DFT results

| Compound | Space group | System | Method | Donor level below the CBM (HSE06) [eV] | EA − E_VBM of the defect (HSE06) [eV] | HSE06 energy separation between the deepest defect level and the nearest band edge [eV] |
|---|---|---|---|---|---|---|
| Bi14MoO24 | P1 | Sn on Bi's site | the study of a defect in HSE06 (with r²SCAN's lattice and size correction) | 1.14 | 2.77 | 1.14 |
| Mg₂GaSbN₄ | Pc, #7 | Zn on the Ga site (ZnGa) | the study of a defect in HSE06 (with r²SCAN+rVV10's lattice and size correction) | 2.86 | 0.64 | 0.64 |